Calculated properties

We ran r2SCAN meta-GGA on Na3BiO4 in P2/c and found that its electron effective mass at 6° from the normal to the ab plane is 0.40 m_e, its electron effective mass m$_e$* along the b direction is 0.43 m_e and its electron effective mass at 6° from the a axis is 0.50 m_e.
When K$_2$GeBr$_2$Cl$_2$ in I4/mmm, tetragonal is calculated with r2SCAN+rVV10, the ab-plane effective electron mass is 0.21 m_e and the m$_e$* along c is 6.5 m_e.
We ran r2SCAN+rVV10 on CaPuCl$_6$ (calcium plutonium chloride) in R$\bar{3}$, rhombohedral and found that its m$_e$* along c is 18 m_e.
When ordered Na$_{0.625}$Li$_{0.375}$Cl in R$\bar{3}$m, rhombohedral is calculated with r2SCAN meta-GGA, the ab-plane effective electron mass is 0.44 m_e and the m$_e$* along c is 0.43 m_e.
When Tl2Y2PaSe6 in C2/m is calculated with r2SCAN+rVV10, the electron effective mass m$_e$* along the b direction is 2.0 m_e, the electron effective mass at 9° from the a axis is 2.4 m_e and the electron effective mass at 9° from the normal to the ab plane is 10 m_e.
When K3CdNi2F9 in P-3m1 is calculated with r2SCAN+U, the ab-plane effective electron mass is 0.63 m_e and the m$_e$* along c is 0.61 m_e.
When Bi$_2$MnInO$_6$ (bismuth manganese indium oxide) in P1, triclinic is calculated with r2SCAN+U, the effective electron mass at 13° to the [110] direction is 0.96 m_e, the effective electron mass at 12° to the [1$\bar{1}$0] direction is 1.2 m_e and the electron effective mass at 6° from the normal to the ab plane is 5.0 m_e.
When KHgInCl$_6$ (potassium mercury indium chloride) in P$\bar{3}$1c, trigonal is calculated with r2SCAN+rVV10, the ab-plane effective electron mass is 0.62 m_e and the m$_e$* along c is 0.77 m_e.
When NaTaS$_2$ (sodium tantalum sulfide) in P6$_3$/mmc, hexagonal is calculated with r2SCAN meta-GGA, the ab-plane effective electron mass is 0.71 m_e and the m$_e$* along c is 0.38 m_e.
When Rb(NH3)2F in C2/c is calculated with r2SCAN meta-GGA, the m$_e$* along [101] is 0.48 m_e, the electron effective mass m$_e$* along the b direction is 0.50 m_e and the effective electron mass at 8° to the [10$\bar{1}$] direction is 0.52 m_e.
When PbGa$_2$O$_4$ (lead gallium oxide) in Ama2, orthorhombic is calculated with r2SCAN meta-GGA, the electron effective mass along the a axis is 0.76 m_e, the m$_e$* along c is 0.92 m_e and the electron effective mass m$_e$* along the b direction is 9.6 m_e.
We ran r2SCAN+rVV10 on AgIn$_3$Te$_4$ (silver indium telluride) in P$\bar{4}$m2, tetragonal and found that its ab-plane effective electron mass is 0.23 m_e and its m$_e$* along c is 0.20 m_e.
When RbBiZnF$_6$ (rubidium bismuth zinc fluoride) in P$\bar{3}$1c, trigonal is calculated with r2SCAN meta-GGA, the ab-plane effective electron mass is 1.1 m_e and the m$_e$* along c is 1.4 m_e.
We ran r2SCAN+rVV10 on K2ZrSe2S in C2/c and found that its effective electron mass at 3° to the c direction is 0.45 m_e, its m$_e$* at 3° from the (100) plane normal is 2.1 m_e and its electron effective mass m$_e$* along the b direction is 6.2 m_e.
We ran r2SCAN+rVV10 on KAgAl$_2$Br$_8$ (potassium silver aluminum bromide) in P$\bar{3}$, trigonal and found that its ab-plane effective electron mass is 0.37 m_e and its m$_e$* along c is 0.35 m_e.
We ran r2SCAN+rVV10 on K$_2$NaRuCl$_6$ (potassium sodium ruthenium chloride) in C2/m, monoclinic and found that its electron effective mass m$_e$* along the b direction is 2.3 m_e, its electron effective mass at 9° from the a axis is 4.1 m_e and its electron effective mass at 9° from the normal to the ab plane is 16 m_e.
We ran r2SCAN+rVV10 on LiTbTe2 in P-3m1 and found that its ab-plane effective electron mass is 0.38 m_e and its m$_e$* along c is 1.1 m_e.
When Rb$_3$Li$_2$VF$_8$ (rubidium lithium vanadium fluoride) in P$\bar{3}$m1, trigonal is calculated with r2SCAN+U, the ab-plane effective electron mass is 22 m_e.
When C11H22INO2 in P21 is calculated with r2SCAN+rVV10, the m$_e$* at 8° from the (100) plane normal is 1.1 m_e, the electron effective mass m$_e$* along the b direction is 1.2 m_e and the effective electron mass at 8° to the c direction is 2.3 m_e.
We ran r2SCAN+rVV10 on Ba$_3$ErSb$_3$ (barium erbium antimonide) in C2/c, monoclinic and found that its effective electron mass along a* is 0.22 m_e, its m$_e$* along c is 0.69 m_e and its electron effective mass m$_e$* along the b direction is 1.5 m_e.
We ran r2SCAN+rVV10 on RbTbSnBr$_6$ (rubidium terbium tin bromide) in P312, trigonal and found that its ab-plane effective electron mass is 1.6 m_e and its m$_e$* along c is 2.0 m_e.
When Y$_2$GeAt$_2$ in R$\bar{3}$m, rhombohedral is calculated with r2SCAN+rVV10, the ab-plane effective electron mass is 0.27 m_e and the m$_e$* along c is 7.7 m_e.
We ran r2SCAN+U on TlU$_2$O$_6$ (thallium uranium oxide) in Imma, orthorhombic and found that its electron effective mass m$_e$* along the b direction is 10 m_e and its electron effective mass along the a axis is 36 m_e.
We ran r2SCAN+rVV10 on Na3La2SmS6 in C2/m and found that its electron effective mass m$_e$* along the b direction is 0.60 m_e, its m$_e$* at 5° from the (100) plane normal is 0.61 m_e and its effective electron mass at 5° to the c direction is 0.65 m_e.